MgC2O4 [P21/c] | DFT-r2SCAN | NN C–O separation 1.25 angstrom | NN Mg–O separation 2.00 angstrom